Within r²SCAN, La2Zn2Sn3 (space group Cmcm) is found to have a bare intraband plasma frequency ħω_p of 2.35 eV, a smallest principal Drude plasma energy ħω_p of 2.12 eV, a lowest plasmon excitation energy of 13.08 eV, an absorptance averaged over the solar spectrum in the opaque limit of 42 %, a VLT (10 nm film) of 19 % and a width of the hyperbolic frequency range of 0.00 eV. Within r²SCAN, orthorhombic Mo3RuB3 (space group #63) is found to have a Bader partial charge averaged over Mo sites of 0.81 e, a Bader partial charge averaged over Ru sites of -0.45 e and a Bader partial charge averaged over B sites of -0.66 e.